Calculated properties

* CaTaGe [P4/nmm]: r2SCAN D(EF) with spin-orbit interaction 0.48 per eV per atom
* Mg2Rh2In [#71]: r2SCAN single-crystal elastic constant C11 192 GPa, single-crystal elastic constant C12 115 GPa, single-crystal elastic constant C13 63.6 GPa, single-crystal elastic constant C22 219 GPa, single-crystal elastic constant C23 57.4 GPa, single-crystal elastic constant C33 106 GPa
* YScPd2 [#123]: r2SCAN shortest Sc–Pd bond length 2.85 Å, shortest Y–Pd bond length 3.04 Å
* CaHfSb2 [#166]: r2SCAN+rVV10 single-crystal elastic constant C11 109 GPa, single-crystal elastic constant C12 30.7 GPa, single-crystal elastic constant C13 45.7 GPa, single-crystal elastic constant C33 95.6 GPa, single-crystal elastic constant C44 52.1 GPa, single-crystal elastic constant C14 21.0 GPa
* YPt4Zn [F-43m]: r2SCAN closest Pt–Pt contact distance 2.64 Å, shortest Pt–Zn bond length 3.11 Å, shortest Y–Pt bond length 3.11 Å
* Ca8Bi3Sb3 [#5], for T = 600 K: r2SCAN+rVV10 (remark: metallic, and in good metals electrons carry most of the heat; the lattice part leaves out scattering by electrons, so may be too high) κL ∥ a (within one 100 nm grain) 0.52 W/m·K, single-grain lattice thermal conductivity κl (b axis, 100 nm grain) 0.51 W/m·K, intragranular κ_lat along the c axis (grain size 100 nm) 0.51 W/m·K
* Mg2InTaN4 [#121]: HSE06 ion-clamped dielectric constant 5.07, refractive index (RI) 2.25, optical birefringence 0.170, sub-bandgap reflectance 0.148, optical polarizability 15.1 Å³ per formula unit
* K6Ti2O7 [#14]: r2SCAN shifted to the HSE06 gap index of refraction along b at a wavelength of 589 nm 1.68, principal refractive index at 589 nm (axis inclined 49° to c) 1.70, index of refraction at 15° to the a-axis for a wavelength of 589 nm 1.72
* Ti10Ge7 [#162]: r2SCAN shortest Ti–Ge bond length 2.47 Å, closest Ti–Ti contact distance 2.66 Å
* Yb2Sn(10-10) [#194], a half layer of Yb termination above YbSn: r2SCAN workfunction 3.12 eV
* K3PmDy2S6 [C2/m]: r2SCAN+rVV10 shifted to the HSE06 gap refractive index along c* at a wavelength of 589 nm 2.17, index of refraction along b at a wavelength of 589 nm 2.31, refractive index for 589 nm light polarised parallel to the a-axis 2.31
* K3AcBi2S6 [C2/m], at 300 K: r2SCAN+rVV10 cubic-to-harmonic force ratio in percent at classical thermal displacements 20, four-phonon percentage of the total scattering rate of heat-carrying phonons 16, tunnelling contribution as a percentage of thermal conductivity 17